Simulation summary

r²SCAN + spin-orbit coupling gives holes in ZnRh2Se4 (space group Fd-3m) (remark: The undoped crystal's own electrons and holes change the coefficient by 10 μV/K or more up to 10¹⁹ per cm³ at 600 K and up to 10²⁰ at 900 K, and the second set's often at heavier doping and lower temperature too. Those values, of which some even have their sign reversed, hang on the gap, and on giving electrons and holes the same relaxation time. r2SCAN usually makes a gap too narrow. HSE06 gives these bands a gap of 1.17 eV) a maximum PF/τ at 300 K of 26 ×10¹⁰ W/(m K² s), a maximum PF/τ at 600 K of 29 ×10¹⁰ W/(m K² s) and a maximum PF/τ at 900 K of 28 ×10¹⁰ W/(m K² s).
a dielectric-dependent hybrid + spin-orbit coupling predicts that the β-Ga₂O₃–β-Ga₀.₅Al₁.₅O₃ heterointerface, (010) orientation, at the in-plane lattice constant of β-AlGaO₃ has a conduction band offset (β-Ga0.5Al1.5O3 relative to β-Ga2O3) of 1.549 eV, a calculated E_g(β-Ga₂O₃) of 5.234 eV and a calculated E_g(β-Ga0.5Al1.5O3) of 6.927 eV.
r2SCAN meta-GGA gives 4H-Ag (space group No. 194) (+2.4% strain along the [112̄0] axis, no transverse cell relaxation) a lowest zone-center optical phonon frequency (negative if imaginary) of 47.28 cm^-1.
HSE06 hybrid DFT gives negative charge carriers (e⁻) in Pr₂NCl₃ (space group No. 72) a S (900 K, doping 1e+18 cm⁻³) of -743 μV/K, a S (900 K, doping 1e+19 cm⁻³) of -544 μV/K, a S (900 K, doping 1e+20 cm⁻³) of -347 μV/K and a S (900 K, doping 1e+21 cm⁻³) of -155 μV/K.